DFT results

r2SCAN+rVV10 with HSE06 band edges predicts that a film of TmTl(100) on copper indium sulfide (110) (remark: this method failed a lab check: a barrier's change between two metals on one substrate; 4f levels left out) has an electron barrier of 0.0488 eV and a hole barrier of 1.14 eV. r2SCAN with HSE06 band edges gives the germanium(110)–ZrVSi interface (remark: this method failed its lab check) an electron barrier of 0.49 eV and a hole barrier of 0.16 eV. r2SCAN+rVV10 with HSE06 band edges predicts that a film of Mn2Au(001) on lutetium tantalate (11-1) (remark: this method failed a lab check: a barrier's change between two metals on one substrate) has an electron barrier of 1.22 eV and a hole barrier of 4.49 eV. r2SCAN+rVV10 with HSE06 band edges predicts that a film of copper monotelluride (001) on copper zinc germanium sulfide (103) (remark: this method failed a lab check: a barrier's change between two metals on one substrate) has an electron barrier of 1.03 eV and a hole barrier of 0.64 eV. r2SCAN with HSE06 band edges predicts that the 4H-SiC(0001)–ScGa3 interface (remark: this method failed its lab check) has an electron barrier of 1.82 eV and a hole barrier of 1.32 eV. r2SCAN with HSE06 band edges gives the zinc sulfide (110)–antimony interface (remark: this method failed a lab check: a barrier's change between two contacts on one III–V crystal; this method failed a lab check: a barrier's change between two nitrides or other such compounds on Si or Ge) an electron barrier of 1.39 eV and a hole barrier of 1.97 eV. r2SCAN with HSE06 band edges predicts that the silicon(111)–zirconium carbide interface (remark: this method failed its lab check) has an electron barrier of 0.37 eV and a hole barrier of 0.75 eV. r2SCAN+rVV10 with HSE06 band edges gives a film of tantalum diarsenide (20-1) on calcium peroxide (001) (remark: this method failed a lab check: a barrier's change between two metals on one substrate) an electron barrier of 3.40 eV and a hole barrier of 1.71 eV. r2SCAN with HSE06 band edges gives Pd3B on GaN(000-1) (remark: this method failed its lab check) an electron barrier of 0.68 eV and a hole barrier of 2.47 eV. r2SCAN+rVV10 with HSE06 band edges gives a film of platinum(111) on AgYTe2(001), coincidence cell 2 (remark: this method failed a lab check: a barrier's change between two metals on one substrate) an electron barrier of 0.641 eV and a hole barrier of 0.796 eV. r2SCAN with hybrid band edges predicts that HfxSi1−xO2 (x = 0.7) on 1L-MoTe2 (remark: a learned potential made the glass; this method failed its lab check) has an electron barrier of 1.743 eV and a hole barrier of 3.784 eV. r2SCAN with HSE06 band edges gives the 4H-SiC(000-1)–rhenium interface (remark: this method failed its lab check) an electron barrier of 1.26 eV and a hole barrier of 1.88 eV. Experimentally, Re on SiC (6H) has a Schottky barrier for electrons of 0.8 eV (single crystal, (0001) face, 298 K, n-type, Si-face, XPS). r2SCAN+rVV10 with HSE06 band edges gives a film of YPt3(110) on InGa3N4(010) [wurtzite (11-20)] (remark: this method failed a lab check: a barrier's change between two metals on one substrate) an electron barrier of 0.64 eV and a hole barrier of 1.55 eV. r2SCAN with hybrid band edges predicts that Sc0.7Si0.3O1.65 on InGaAs2 (remark: a learned potential made the glass; this method failed its lab check) has an electron barrier of 3.432 eV and a hole barrier of 2.887 eV. r2SCAN+rVV10 with HSE06 band edges gives a film of iridium(111) on cubic hafnium oxide (111) (remark: this method failed a lab check: a barrier's change between two metals on one substrate) an electron barrier of 2.64 eV and a hole barrier of 2.79 eV. r2SCAN+rVV10 with HSE06 band edges predicts that a film of copper(100) on yttrium orthoaluminate (100) (remark: this method failed a lab check: a barrier's change between two metals on one substrate) has an electron barrier of 2.99 eV and a hole barrier of 4.37 eV.